First-principles data

| compound | symmetry | theory | remark | result |
|---|---|---|---|---|
| A15 V3Ir | - | PET-MAD-S 1.6 (machine-learned potential) | - | conventional cell volume (8 atoms) 107.4 Å³ |
| BaMn3O4 | #65 | rigid-ion Morse (force field) | doubtful: it relaxed to a cell whose proportions differ from the given one's by over 8% | conventional cell volume 261.8 Å³; number of atoms in the cell 16; volume per atom 16.36 Å³ |
| BeZn2CdTe4 | #111 | r2SCAN | - | conventional cell volume (Z = 1) 228.4 Å³ |
| LiNiSi2 | #63 | PBE | - | conventional cell volume 209.1 Å³; number of formula units Z 4 |
| RbAlH2F2 | P4/mmm | r2SCAN+rVV10 | - | conventional cell volume (Z = 1) 79.08 Å³ |
| TiNbSi2As2 | #99 | TM | - | conventional cell volume 93.41 Å³; number of formula units Z 1; volume per atom 15.57 Å³ |
| YAgCuIn | F-43m | r2SCAN | - | conventional cell volume (Z = 4) 313.0 Å³ |
| alpha-MoGe2 | - | HSE06 | - | conventional cell volume 185.9 Å³; number of formula units Z 4 |
| ZnPdO3 | P-31c | r2SCAN+rVV10 | - | conventional cell volume 210.8 Å³; number of formula units Z 4; volume per atom 10.54 Å³ |
| SnGeCS | #160 | PBE | - | conventional cell volume (hexagonal axes) 245.0 Å³; number of atoms in the cell 12 |
| ScBN2 | #12 | rev-vdW-DF2 | - | conventional cell volume (16 atoms) 147.1 Å³ |
| CdZn4O5 | #12 | r2SCAN | - | conventional cell volume (20 atoms) 207.9 Å³ |